First-principles data

tetragonal Mn4 P2 Sc1 in No. 136 by r²SCAN+SOC -> orbital moment of Sc for c-axis magnetisation -0.003 μB, Sc orbital moment for magnetization along the a axis -0.001 μB